Computed values

When RhPtCuGa (space group F-43m) is calculated with r2SCAN, the colour CIELAB (L*) is 79, the colour CIELAB (a*) is 0.00, the colour CIELAB (b*) is 6 and the colour CIELAB (C*) is 6.
When In5MgNb6O24 (space group P-1, triclinic) is calculated with r2SCAN (remark: the magnetic order is undecided), the magnetic moment is 0.03 μB per atom.
When CFe3Ga (space group R-3m, rhombohedral) is calculated with r2SCAN, the field gradient Vzz (Fe) is -9.62 ×10²¹ V/m², the field gradient's asymmetry (Fe) is 0.18, the field gradient Vzz (Ga) is 2.32 ×10²¹ V/m², the field gradient's asymmetry (Ga) is 0.00, the quadrupole coupling size (Ga) is 9.61 MHz and the highest NQR line (Ga) is 4.80 MHz.
We ran PBEsol on GePb7Sn8 (space group P-4, tetragonal) and found that its density of states within about 0.4 eV of the Fermi level is 0.206 states/eV per atom.
When BaGeZn (space group P6_3/mmc, hexagonal) is calculated with r²SCAN + spin-orbit coupling (remark: The undoped crystal's own electrons and holes change the coefficient by 10 μV/K or more up to 10²¹ per cm³ at 300 K, up to 10²¹ at 600 K and up to 10²¹ at 900 K, and the second set's often at heavier doping and lower temperature too. Those values, of which some even have their sign reversed, hang on the overlap, and on giving electrons and holes the same relaxation time. r2SCAN can close a real gap. HSE06 gives these bands no gap), the undoped conductivity over relaxation time (a, 300 K) is 91 ×10¹⁸ per Ω m s, the undoped conductivity over relaxation time (a, 600 K) is 92 ×10¹⁸ per Ω m s, the undoped conductivity over relaxation time (a, 900 K) is 95 ×10¹⁸ per Ω m s, the undoped conductivity over relaxation time (c, 300 K) is 26 ×10¹⁸ per Ω m s, the undoped conductivity over relaxation time (c, 600 K) is 26 ×10¹⁸ per Ω m s and the undoped conductivity over relaxation time (c, 900 K) is 27 ×10¹⁸ per Ω m s.
We ran r2SCAN on CaGaS4Sc (space group Imma, orthorhombic) (at 600 K) and found that its lattice thermal conductivity is 3.7 W/(m K), its isotopically pure lattice thermal conductivity is 3.8 W/(m K), its lattice thermal conductivity in 100 nm grains is 2.7 W/(m K), its lattice thermal diffusivity is 2.0 mm²/s, its isochoric heat capacity is 1.84 MJ/(m³ K) and its heat capacity weighted anharmonic linewidth percent of frequency is 3.3.
We ran r²SCAN+rVV10 on C14H34N12O12S4 (space group P-1, triclinic) and found that its calculated least direct gap is 4.32 eV.
When F6FeMg (space group R-3, rhombohedral) (+0.8% biaxial strain in the (0001) plane) is calculated with PBEsol, the lowest optical phonon at the zone centre (negative if imaginary) is -168.7 cm⁻¹.
When As2HfNbTe2 (space group Imm2, orthorhombic) is calculated with r2SCAN, the quadrupole coupling size (Nb) is 46.0 MHz, the highest NQR line (Nb) is 7.33 MHz, the field gradient Vzz (As) is 14.9 ×10²¹ V/m², the field gradient's asymmetry (As) is 0.26, the quadrupole coupling size (As) is 112 MHz and the highest NQR line (As) is 56.5 MHz.
We ran r2SCAN on Pd5Sb (space group C2/m, monoclinic) and found that its electrons per atom (filled shells, Pd 4d) is 9.4, its band centre from the Fermi level (filled shells, Pd 4d) is -2.67 eV, its electrons per atom (filled shells, Sb 5s) is 1.5, its band centre from the Fermi level (filled shells, Sb 5s) is -10.48 eV, its electrons per atom (filled shells, Sb 5p) is 3.1 and its band centre from the Fermi level (filled shells, Sb 5p) is -4.80 eV.
When Ta3W2Zr (space group P4/mmm, tetragonal) (+1% uniaxial strain along [001]) is calculated with r²SCAN+SOC, the volume is 18.1 Å³ per atom.
When Ga2Pt9Sc (space group P4/mmm, tetragonal) is calculated with r2SCAN, the states at the Fermi level per eV per atom of its element (Sc 3d) is 0.13, the states at the Fermi level per eV per atom of its element (Pt 5d) is 0.77, the states at the Fermi level per eV per atom of its element (Ga 4s) is 0.028 and the states at the Fermi level per eV per atom of its element (Ga 4p) is 0.067.
When ordered Nb3In0.25Ga0.75 (space group Pmmm, orthorhombic) is calculated with r2SCAN, the field gradient Vzz (In) is -1.70 ×10²¹ V/m², the field gradient's asymmetry (In) is 0.77, the quadrupole coupling size (In) is 31.7 MHz and the highest NQR line (In) is 5.02 MHz.
When CoSSe (space group Pmn2_1, orthorhombic) is calculated with r2SCAN, the elastic constant (C44) is 69.3 GPa, the elastic constant (C55) is 59.2 GPa and the elastic constant (C66) is 33.7 GPa.
We ran r2SCAN on B3H12Pa (space group Fm-3c, cubic) and found that its electron density of states mass is 3.4 m_e, its effective density of conduction states at 300 K is 1.5e+20 per cm³, its distance to the next conduction band of its spin is 0.00 eV, its distance to the conduction bottom of the other spin is 0.34 eV, its hole mass is 12 m_e and its hole density of states mass is 16 m_e.
When Ge2Mn2Tm (space group I4/mmm, tetragonal) is calculated with r2SCAN, the electrons per atom (filled shells, Tm 5d) is 2.1, the band centre from the Fermi level (filled shells, Tm 5d) is -2.99 eV, the electrons per atom (filled shells, Mn 3d) is 5.7, the band centre from the Fermi level (filled shells, Mn 3d) is -3.08 eV, the electrons per atom (filled shells, Ge 4s) is 1.4 and the band centre from the Fermi level (filled shells, Ge 4s) is -9.49 eV.
We ran r²SCAN+U on Y2MoO5 (space group Pnma) and found that its elastic constant (C44) is 115 GPa, its elastic constant (C55) is 102 GPa and its elastic constant (C66) is 109 GPa.
When AuInTe2 (space group Pccm) is calculated with HSE06, the calculated least direct gap is 1.49 eV, the calculated band gap with spin-orbit coupling is 0.82 eV and the calculated least direct gap with spin-orbit coupling is 1.25 eV.
When CaGaO5Ta (space group C2/c, monoclinic) is calculated with r2SCAN, the field gradient Vzz (Ca) is 5.35 ×10²¹ V/m², the field gradient's asymmetry (Ca) is 0.16, the quadrupole coupling size (Ca) is 5.27 MHz, the highest NQR line (Ca) is 1.13 MHz, the field gradient Vzz (Ga) is 3.09 ×10²¹ V/m² and the field gradient's asymmetry (Ga) is 0.45.
When Ir7Rh2Y3 (space group R-3m, rhombohedral) is calculated with r2SCAN, the colour CIELAB (L*) is 84, the colour CIELAB (a*) is -2, the colour CIELAB (b*) is 5 and the colour CIELAB (C*) is 6.
When La2Bi2O7 (space group P21) is calculated with r2SCAN, the bulk modulus is 106 GPa.
We ran HSE06 on a random alloy of GeSe1.5S0.5 (space group Fdd2) and found that its gaps to the conduction edge at other points (near k = (0, 0, 0.29)) is 2.67 eV and its gaps to the conduction edge at other points (zone-boundary point k = (0, 1, 0)) is 2.77 eV.
We ran r2SCAN on AgCoLa3 (space group Pnma, orthorhombic) and found that its field gradient Vzz (Co) is 12.9 ×10²¹ V/m², its field gradient's asymmetry (Co) is 0.22, its quadrupole coupling size (Co) is 131 MHz, its highest NQR line (Co) is 28.0 MHz, its field gradient Vzz (Ag) is 3.73 ×10²¹ V/m² and its field gradient's asymmetry (Ag) is 0.89.
When the (01-15) surface of Li2AgGa2 (space group R-3m) is calculated with r2SCAN, the work function is 4.01 eV.
We ran r2SCAN on orthorhombic CrO3Pr and found that its Neel temperature without 4f moments is 186 K, its mean field temperature without 4f moments is 260 K, its Curie Weiss temperature without 4f moments is -279 K, its magnon bandwidth is 47 meV and its fastest magnon speed is 16 km/s.
We ran HSE06 + spin-orbit coupling on TiSi2-type Al2Ru and found that its undoped conductivity over relaxation time (c, 300 K) is 1.9e-05 ×10¹⁸ per Ω m s, its undoped conductivity over relaxation time (c, 600 K) is 0.015 ×10¹⁸ per Ω m s and its undoped conductivity over relaxation time (c, 900 K) is 0.19 ×10¹⁸ per Ω m s.
When AuMg2Zn (space group P4/mmm, tetragonal) is calculated with r2SCAN, the calculated band gap with spin-orbit coupling is 0.00 eV.
When Ba2MgCu (space group R3m) is calculated with r2SCAN, the resistivity from phonons at 300 K (in the basal plane) is 46.05 μΩ cm, the resistivity from phonons at 300 K (along c) is 64.89 μΩ cm, the electron-phonon coupling constant λ is 0.421 and the electrons' mean free path at 300 K is 4.557 nm.
When AuRh4Ti3 (space group R-3m, rhombohedral) is calculated with r2SCAN, the interband ε2 (3 eV) is 28 and the interband ε2 (5 eV) is 9.4.
When LiO3Os (space group R-3c, rhombohedral) is calculated with r2SCAN, the shear modulus is 101 GPa, the Young's modulus is 256 GPa, the Poisson ratio is 0.27, the density is 8.25 g/cm³, the hydrostatic bulk modulus is 187 GPa and the universal anisotropy index is 1.2.
When amorphous Si40B33Al27 oxide is calculated with r²SCAN with HSE06's shift (remark: a learned potential made the glass), the calculated Tauc gap is 7.053 eV and the refractive index at 633 nm is 1.481.
When Ta5VW4 (space group P4/mmm, tetragonal) is calculated with r2SCAN, the states at the Fermi level per eV per atom of its element (Ta 5d) is 0.62, the states at the Fermi level per eV per atom of its element (V 3d) is 1.25 and the states at the Fermi level per eV per atom of its element (W 5d) is 0.74.